Calculated properties

MgGe₂O₅ (space group C2/c, #15) by r²SCAN shifted to the HSE06 gap => direct absorption edge (α = 1 μm⁻¹) 4.77 eV, calculated absorption onset relative to the band gap 0.35 eV, direct absorption edge (α = 10 μm⁻¹) 5.92 eV, absorption coefficient at 589 nm from direct transitions 0.00 per μm, ideal solar cell efficiency for a 0.5 μm thick absorber with direct absorption only 0.0 %
NiSbAs (space group Cc, #9) by r2SCAN => calculated electronic band gap 0.36 eV
tetragonal Sn (110)/TiSi₂ (010) [Fddd] interface, fit 3 by r²SCAN+rVV10 => interfacial work of separation 2.00 J m-2, shortest interatomic distance across the interface 2.67 Å, junction contact potential 0.138 eV
tin monoxide (space group Pbcm, #57) by HSE06 => electronic dielectric constant 6.58, refractive index n 2.56, birefringence Δn 0.159, sub-gap reflectivity R 0.193, high-frequency polarizability α∞ 5.50 Å³ per formula unit; vs experiment: SnO (P4/nmm): refractive index = 2.78 (at 589 nm)
BaSi6ON8 (space group Imm2), C on O's site by r²SCAN with HSE06 band edges => zero-phonon line (ZPL) for electron capture at q = 0 2.92 eV, Franck-Condon shift dFC for capture of an electron by a center of charge 0 2.98 eV, average vibrational quantum for electron capture by a centre of charge 0 27 meV, lower bound on the Huang–Rhys factor S for electron capture in charge state 0 108.9, classical barrier for electron capture by multiphonon emission at a center of charge 0 0.00 eV
RhScZnO₄ (space group Imma, #74), free holes by r²SCAN+SOC (remark: The undoped crystal's own electrons and holes change the coefficient by 10 μV/K or more up to 10¹⁸ per cm³ at 900 K, and the second set's often at heavier doping and lower temperature too. Those values hang on the gap, and on giving electrons and holes the same relaxation time. r2SCAN usually makes a gap too narrow. HSE06 gives these bands a gap of 2.66 eV) => Seebeck coefficient (1e+18 cm⁻³ doping, 600 K) 713 uV/K, Seebeck coefficient (1e+19 cm⁻³ doping, 600 K) 515 uV/K, Seebeck coefficient (1e+20 cm⁻³ doping, 600 K) 320 uV/K, Seebeck coefficient (1e+21 cm⁻³ doping, 600 K) 152 uV/K
ThCoGa (space group P-62m) by r2SCAN => g(EF) 0.66 per eV per atom
Cs₃VCl₆·4H₂O (space group Immm, #71) by HSE06 => calculated electronic band gap 3.56 eV
Ba6Mn5O15 (space group R32) by r²SCAN+U and HSE06 => C11 168 GPa, C12 75.3 GPa, C13 50.2 GPa, C33 258 GPa, C44 38.9 GPa, C14 -1.1 GPa
Zn₉Ni₂Ca (space group I4₁/amd, #141) by r2SCAN => orbital-resolved DOS at EF for Ca 3d (eV⁻¹ per Ca atom) 0.79, orbital-resolved DOS at EF for Ni 3d (eV⁻¹ per Ni atom) 0.83, orbital-resolved DOS at EF for Zn 3d (eV⁻¹ per Zn atom) 0.011
Rb3La2InO6 (space group C2/m) by r2SCAN => principal component of the electric field gradient at the lanthanum site 20.7 ×10²¹ V/m², η of the EFG at La 0.00, magnitude of the La quadrupole coupling constant 103 MHz, highest nuclear quadrupole resonance frequency of lanthanum 22.1 MHz, principal component of the electric field gradient at the indium site 3.79 ×10²¹ V/m², η of the EFG at In 0.03
H6FeO3F3 (space group R3m) by PBEsol (remark: not the ground state) => directional harmonic mean hole mass ⟨1/mh*⟩⁻¹ 3.374 m₀, maximum atom-resolved spin moment 4.138 μB, optical transition energy (median) 9.018 eV
Ti2Ru3As2 (space group R3m), Ge on As's site, site 3a at 0 0 0.25 by r²SCAN with HSE06 band edges => acceptor ionization energy (0/−1) 0.00 eV, Ec − ε(0/−1) 0.89 eV
Ga₂Ni₃Ge (space group P-6m2, #187) by PBEsol => volume per atom 13.7 Å³ per atom
K₂SeCl₂F₄ (space group I4/mmm, #139) by r²SCAN shifted to the HSE06 gap => real part of the refractive index at 589 nm with the electric field perpendicular to c 1.68, refractive index along the c axis at 589 nm 2.26
Sr2SSe (space group P4/mmm) by PBEsol => lowest Γ-point phonon frequency excluding acoustic modes (imaginary reported as negative) 74.06 1/cm, average high-frequency dielectric constant 5.119, lattice thermal conductivity at 300 K, averaged over x, y and z 8.075 W/m-K, phonon thermal conductivity perpendicular to the c-axis at 300 K 8.269 W/m-K, lattice thermal conductivity κL along c at 300 K 7.688 W/m-K, directionally averaged lattice thermal conductivity at 300 K without isotope scattering 8.240 W/m-K
MgAg₅SbO₆ (space group P-31c, #163) by r2SCAN => electron effective mass for density of states calculations 0.37 m₀, effective density of states at the conduction band edge at 300 K 5.7e+18 cm⁻³, CB1–CB2 separation 1.19 eV, mh* 1.2 m₀, valence-band density-of-states effective mass 2.7 m₀, effective valence band density of states (300 K) 1.1e+20 cm⁻³
NiMn₃ (space group P4/nmm, #129) by r2SCAN => crystal density 6.88 g/cm3, decomposition energy (negative if stable) -1 meV per atom, atomisation energy per atom 3.73 eV/atom, density of states at the Fermi energy 0.61 per eV per atom
NbCoTe₂ (space group P2₁/c, #14) by r2SCAN => Weiss constant θ 223 K
RuMgLaSrO₆ (space group Pc, #7), temperature: 300 K by r2SCAN => intragranular κ_lat along the a axis (grain size 100 nm) 2.4 W/m-K, b-axis lattice thermal conductivity of a single 100 nm grain 2.2 W/m-K, intragranular κ_lat along the c axis (grain size 100 nm) 2.4 W/m-K
BiKSTe (space group P2₁/m, #11) by HSE06 (remark: doubtful: it includes the strain energy of another functional's geometry) => formation energy from the elements -0.72 eV/atom
Ag₃CaF₁₂ (space group R-3c, #167) by r2SCAN => first-neighbor distance r(Ag–F) 1.89 Å, first-neighbor distance r(Ca–F) 2.23 Å
IrNi₉Ge₂ (space group Cmmm, #65) by r2SCAN => formation energy from the elements -0.11 eV/atom
CuSb(11-21) surface (space group P6₃/mmc, #194) by r²SCAN+rVV10 => γ_surf 0.84 J m-2